Formula	Space group	System	Theory	Remark	Result
Ba2S3	I41md	holes	r2SCAN + spin-orbit coupling	-	Seebeck coefficient S at T = 900 K and doping concentration 1e+18 cm⁻³ 731 uV/K; Seebeck coefficient S at T = 900 K and doping concentration 1e+19 cm⁻³ 533 uV/K; Seebeck coefficient S at T = 900 K and doping concentration 1e+20 cm⁻³ 334 uV/K; Seebeck coefficient S at T = 900 K and doping concentration 1e+21 cm⁻³ 138 uV/K
HgGeF3	P-1	-	r2SCAN+rVV10	-	energy above the ground-state hull 58 meV atom⁻¹; cohesive energy 3.42 eV atom⁻¹; density ρ 5.89 g/cm3; formation enthalpy with spin-orbit coupling -1.926 eV atom⁻¹
fluoride garnet In2Li3Na3F12	-	at T = 300 K	r²SCAN	-	frequency at 50% cumulative lattice thermal conductivity for 100 nm grains 44 cm^-1; frequency at 90% cumulative lattice thermal conductivity for 100 nm grains 410 cm^-1
C18H16BrS8	P-1	-	r2SCAN+rVV10	-	mean atoms-in-molecules (AIM) basin volume for C 9.8 Å3; mean atoms-in-molecules (AIM) basin volume for H 6.3 Å3; mean atoms-in-molecules (AIM) basin volume for S 23.0 Å3; mean atoms-in-molecules (AIM) basin volume for Br 43.5 Å3
C54 titanium digermanide	-	isolated In impurity	r²SCAN	it replaces Ge	enthalpy of solution at saturation 0.77 eV; misfit volume ΔV 8.4 Å³ per solute atom
gamma-tungstic oxide	-	missing O atom, 4e position (0.22, 0.04, 0.51), grown under conditions most conducive to this defect	r2SCAN with HSE06 band edges	further charges may be stable	energy of defect formation with the Fermi level at the gap centre -1.22 eV
GaNiTb	Pnma	(101) surface, top layer Tb, then TbNi	r²SCAN	-	WF 3.0 eV
Au5Sc	P4/mmm	-	HSE	-	ΔHf -0.4 eV atom⁻¹